Computed values

GGA-PBEsol predicts that MgK2ZnH4F2 (space group I4/mmm) has a hole effective mass mh* harmonically averaged over directions of 0.491 m0, a G_VRH of 16.68 GPa, an E_VRH of 44.37 GPa, a highest Γ-point phonon frequency of the simulation cell of 1475 cm⁻¹, a Poisson's ratio from the Hill-averaged bulk and shear moduli of 0.330 and a polycrystalline longitudinal sound velocity of 4.840 km/s. GGA-PBEsol predicts that HgPb5SeTe5 (space group P3m1) has a hole effective mass mh* harmonically averaged over directions of 0.417 m0. AK13 gives Cd5Pb2S6Se (space group R3m) (remark: doubtful) a hole effective mass mh* harmonically averaged over directions of 2.561 m0. r²SCAN predicts that CaLi2Se4Si (space group I-4) (remark: doubtful) has a hole effective mass mh* harmonically averaged over directions of 2.055 m0. GGA-PBEsol gives Al5PSb4 (space group I-4) a hole effective mass mh* harmonically averaged over directions of 0.234 m0, a G_VRH of 31.58 GPa, an E_VRH of 80.44 GPa, an elastic stiffness constant C11 of 94.94 GPa and an elastic stiffness constant C12 of 37.86 GPa. GGA-PBEsol predicts that Ca2LaScCu2Se6 (space group Pm) (1 + 1 superlattice) (remark: doubtful) has a hole effective mass mh* harmonically averaged over directions of 0.771 m0. r²SCAN predicts that SSeSn5Te3 (space group Cm) (remark: doubtful: the gap is so narrow that the bands may be inverted) has a hole effective mass mh* harmonically averaged over directions of 0.075 m0. HLE16 gives Sr2CaMgO4 (strontium calcium magnesium oxide) (space group Cmmm) (remark: doubtful) a hole effective mass mh* harmonically averaged over directions of 1.090 m0. r2SCAN+D3(BJ)-ATM gives BaSrC4 (barium strontium carbide) (space group P-1) (remark: doubtful) a hole effective mass mh* harmonically averaged over directions of 4.149 m0. LDA predicts that Rb2HgSe2 (rubidium mercury selenide) (space group I4/mmm) has a hole effective mass mh* harmonically averaged over directions of 0.972 m0. Measurements on TlMnCl3 (phase not stated) find an ordered moment of 4.7 μB (for Mn, 4.2 K, neutron diffraction). GGA-PBEsol predicts that cubic perovskite thallium manganese chloride has a hole effective mass mh* harmonically averaged over directions of 1.010 m0 and a max. atomic spin moment ms of 4.261 μ_B. HSEsol gives MgHgS2 (magnesium mercury sulfide) (space group Pmc21) a hole effective mass mh* harmonically averaged over directions of 0.560 m0. PBEsol+D3 predicts that C3H9IPb (space group P21/m) (remark: doubtful) has a hole effective mass mh* harmonically averaged over directions of 3.599 m0. vdW-DF3-opt2 predicts that MgBeZn2O4 (magnesium beryllium zinc oxide) (space group I-42m) has a hole effective mass mh* harmonically averaged over directions of 0.830 m0. GGA-PBEsol gives Cu3Se2Te2V (space group R3m) a hole effective mass mh* harmonically averaged over directions of 0.466 m0 and an energy relative to the Cmm2 ordering of 3.425 meV atom⁻¹. r²SCAN gives Sr2BiSbO4BrCl (space group Pm) (at 8 GPa) a hole effective mass mh* harmonically averaged over directions of 1.190 m0. HSE gives CsAgH2I4 (space group I422) (remark: doubtful) a hole effective mass mh* harmonically averaged over directions of 0.658 m0. LDA gives K4OBrI (space group I4mm) (remark: doubtful) a hole effective mass mh* harmonically averaged over directions of 1.340 m0. optB86b-vdW predicts that AlGaHgSeTe3 (space group P1) has a hole effective mass mh* harmonically averaged over directions of 0.222 m0.